First-principles data

Hg₅Se₄Te in P3m1, no. 156
functional: DFT (PBEsol)
conventional cell volume: 599.2 Å³
number of atoms in the cell: 20

α-YSF in P4/nmm
functional: r2SCAN meta-GGA
conventional cell volume: 97.32 Å³
number of formula units Z: 2

InLaPt₂ in P6₃/mmc, no. 194
functional: r2SCAN meta-GGA
unit cell volume: 176.3 Å³
number of formula units Z: 2

Cl₄Li₂Pd in C2/m, no. 12
functional: HSEsol
unit cell volume: 277.8 Å³
number of atoms in the cell: 14

Li in Im-3m
functional: DFT (PBE)
cell volume (2 atoms): 40.62 Å³
volume per atom: 20.31 Å³

Al₄AsP₃ in R3m, no. 160
functional: DFT (PBE)
unit cell volume (hexagonal axes): 516.1 Å³
number of formula units Z: 3
volume per atom: 21.50 Å³

NbTiW4CN5 in Pm
functional: DFT (PBEsol)
unit-cell volume (Z = 1): 120.6 Å³
volume per atom: 10.05 Å³

fcc palladium
functional: DFT (PBE)
unit-cell volume (4 atoms): 61.82 Å³
volume per atom: 15.45 Å³

Na₆OTe₂ in Fm3̄m, no. 225
functional: DFT (PBEsol)
unit cell volume (36 atoms): 880.5 Å³
volume per atom: 24.46 Å³

Ta2VMo6 in C2/m
functional: r2SCAN meta-GGA
volume of the unit cell (18 atoms): 284.8 Å³
volume per atom: 15.82 Å³

SnGeO4 in Pmn21
functional: rigid-ion Morse (force field)
cell volume: 127.7 Å³
number of formula units Z: 2

PbFCl-type CaClF
functional: AM05
cell volume: 102.6 Å³
number of atoms in the cell: 6
volume per atom: 17.09 Å³